At the r2SCAN level, tetragonal Zn4Ga4Al [I4/mmm] shows an Al 3p orbital occupancy per atom of 2.1 and an occupied Al 3p band center relative to the Fermi level of -4.91 eV. At the r2SCAN+rVV10 level, monoclinic Rb4CuAgP2 [C2/m] shows a P 3p orbital occupancy per atom of 4.6 and a mean energy of the filled phosphorus 3p states measured from the valence band edge of -1.41 eV. At the r2SCAN level, tetragonal Ta4AlGe [P4/mcc] shows a Ge 4p orbital occupancy per atom of 3.0 and an occupied Ge 4p band center relative to the Fermi level of -4.52 eV. At the r2SCAN+U level, triclinic Bi2MnInO6 [P1] shows an In 5s orbital occupancy per atom of 0.5, a mean energy of the filled indium 5s states measured from the valence band edge of -5.86 eV, an In 5p orbital occupancy per atom of 0.7, a mean energy of the filled indium 5p states measured from the valence band edge of -4.33 eV, an O 2p orbital occupancy per atom of 5.0 and a mean energy of the filled oxygen 2p states measured from the valence band edge of -3.02 eV. According to r2SCAN, YZnAl [Pnma] has an Y 4d orbital occupancy per atom of 2.3, an occupied Y 4d band center relative to the Fermi level of -2.01 eV, a Zn 3d orbital occupancy per atom of 9.9, an occupied Zn 3d band center relative to the Fermi level of -7.42 eV, an Al 3p orbital occupancy per atom of 2.8 and an occupied Al 3p band center relative to the Fermi level of -2.23 eV. At the r2SCAN level, orthorhombic Sn4OF6 [P2_12_12_1] shows a F 2p orbital occupancy per atom of 5.6 and a mean energy of the filled fluorine 2p states measured from the valence band edge of -4.38 eV. According to r2SCAN+rVV10, rhombohedral Sb3Te [R-3m] has a Sb 5s orbital occupancy per atom of 1.8, an occupied Sb 5s band center relative to the Fermi level of -9.30 eV, a Sb 5p orbital occupancy per atom of 3.1, an occupied Sb 5p band center relative to the Fermi level of -3.40 eV, a Te 5s orbital occupancy per atom of 1.9 and an occupied Te 5s band center relative to the Fermi level of -11.76 eV. According to r2SCAN, triclinic Zn2B2O5 [P-1] has a Zn 3d orbital occupancy per atom of 10, a mean energy of the filled zinc 3d states measured from the valence band edge of -3.91 eV, a B 2p orbital occupancy per atom of 1.1, a mean energy of the filled boron 2p states measured from the valence band edge of -4.99 eV, an O 2p orbital occupancy per atom of 5.1 and a mean energy of the filled oxygen 2p states measured from the valence band edge of -3.24 eV. According to r2SCAN, Rb3GdF6 [C2] has a F 2p orbital occupancy per atom of 5.7 and a mean energy of the filled fluorine 2p states measured from the valence band edge of -1.39 eV. At the r2SCAN level, Sc2RuIn [P4/mmm] shows an In 5p orbital occupancy per atom of 2.5 and an occupied In 5p band center relative to the Fermi level of -2.52 eV. According to r2SCAN+rVV10, monoclinic Na3PaGe2Se6 [C2/m] has a Pa 6d orbital occupancy per atom of 2.8, a Pa 5f orbital occupancy per atom of 1.6, a mean energy of the filled protactinium 5f states measured from the valence band edge of -1.35 eV, a Ge 4s orbital occupancy per atom of 1.9, a mean energy of the filled germanium 4s states measured from the valence band edge of -6.22 eV and a Ge 4p orbital occupancy per atom of 1.8. At the r2SCAN+rVV10 level, monoclinic Ga2AlTe3 [C2/m] shows a Ga 4s orbital occupancy per atom of 1.2, a mean energy of the filled gallium 4s states measured from the valence band edge of -6.35 eV, a Ga 4p orbital occupancy per atom of 1.9, an Al 3p orbital occupancy per atom of 1.9, a Te 5s orbital occupancy per atom of 1.7 and a mean energy of the filled tellurium 5s states measured from the valence band edge of -11.10 eV. According to r2SCAN, hexagonal Y3PdZn3Ge2 [P-62m] has an Y 4d orbital occupancy per atom of 2.3, an occupied Y 4d band center relative to the Fermi level of -2.38 eV, a Pd 4d orbital occupancy per atom of 9.4, an occupied Pd 4d band center relative to the Fermi level of -3.31 eV, a Zn 3d orbital occupancy per atom of 10 and an occupied Zn 3d band center relative to the Fermi level of -7.30 eV. According to r2SCAN, LaCu10Ag [Pmmm] has an Ag 4d orbital occupancy per atom of 9.9 and an occupied Ag 4d band center relative to the Fermi level of -4.64 eV. According to r2SCAN+rVV10, Ca6Sb3As [P21/c] has an As 4p orbital occupancy per atom of 5.0 and a mean energy of the filled arsenic 4p states measured from the valence band edge of -1.50 eV. According to r2SCAN, Y3Zn2Ga7 [Cmmm] has a Ga 4p orbital occupancy per atom of 2.3 and an occupied Ga 4p band center relative to the Fermi level of -3.13 eV. According to r2SCAN, rhombohedral RhAuGe2 [R-3m] has a Rh 4d orbital occupancy per atom of 8.4, an occupied Rh 4d band center relative to the Fermi level of -3.32 eV, an Au 5d orbital occupancy per atom of 9.6, an occupied Au 5d band center relative to the Fermi level of -4.43 eV, a Ge 4s orbital occupancy per atom of 1.5 and an occupied Ge 4s band center relative to the Fermi level of -8.77 eV. According to r2SCAN, monoclinic Y3Pt3Ga8 [C2/m] has an Y 4d orbital occupancy per atom of 2.1, an occupied Y 4d band center relative to the Fermi level of -2.96 eV, a Pt 5d orbital occupancy per atom of 8.9, an occupied Pt 5d band center relative to the Fermi level of -3.91 eV, a Ga 4s orbital occupancy per atom of 1.0 and an occupied Ga 4s band center relative to the Fermi level of -7.04 eV. At the r2SCAN level, rhombohedral Sc4Pd3Ga [R-3m] shows a Ga 4p orbital occupancy per atom of 2.8 and an occupied Ga 4p band center relative to the Fermi level of -2.31 eV. According to r2SCAN, hexagonal Pr2Co7B3 [P6/mmm] has a Pr 5d orbital occupancy per atom of 2.5, an occupied Pr 5d band center relative to the Fermi level of -2.90 eV, a Co 3d orbital occupancy per atom of 7.8, an occupied Co 3d band center relative to the Fermi level of -2.28 eV, a B 2p orbital occupancy per atom of 2.6 and an occupied B 2p band center relative to the Fermi level of -3.82 eV. According to r2SCAN+rVV10, rhombohedral Rb4YNp3S8 [R-3m] has a S 3p orbital occupancy per atom of 4.8 and a mean energy of the filled sulfur 3p states measured from the valence band edge of -3.28 eV. At the r2SCAN level, cubic Ti6Pt7Al16 [Fm-3m] shows a Ti 3d orbital occupancy per atom of 2.9, an occupied Ti 3d band center relative to the Fermi level of -1.51 eV, a Pt 5d orbital occupancy per atom of 9.0, an occupied Pt 5d band center relative to the Fermi level of -5.01 eV, an Al 3p orbital occupancy per atom of 2.3 and an occupied Al 3p band center relative to the Fermi level of -4.31 eV. According to r2SCAN, rhombohedral Co2Ge3Se3 [R-3] has a Se 4p orbital occupancy per atom of 4.3 and a mean energy of the filled selenium 4p states measured from the valence band edge of -3.91 eV. At the r2SCAN+rVV10 level, triclinic C28H28N4O2S2 [P-1] shows a C 2p orbital occupancy per atom of 2.8, a mean energy of the filled carbon 2p states measured from the valence band edge of -4.99 eV, a H 1s orbital occupancy per atom of 0.7, a mean energy of the filled hydrogen 1s states measured from the valence band edge of -5.94 eV, an O 2p orbital occupancy per atom of 4.0 and a mean energy of the filled oxygen 2p states measured from the valence band edge of -5.07 eV.